r2SCAN+rVV10 run on In(001)/monoclinic HfO2(11-1) junction finished: shortest distance across = 2.18 Å, interface dipole = 0.01 eV
r2SCAN+U run on Cs2TlNiOF5 (space group I4mm) finished: field gradient Vzz (Cs) = -4.88 ×10²¹ V/m², field gradient's asymmetry (Cs) = 0.04, quadrupole coupling size (Cs) = 0.405 MHz, highest NQR line (Cs) = 0.087 MHz, field gradient Vzz (Tl) = -48.1 ×10²¹ V/m², field gradient's asymmetry (Tl) = 0.00
hybrid DFT (HSE06) run on WPt3 (space group I4/mmm), at 5 GPa finished: volume = 15 Å³/atom
PET-OMat-S (machine-learned potential) run on Hf2TaGe2 (space group P4/mbm) finished: energy of formation = -0.6 eV/atom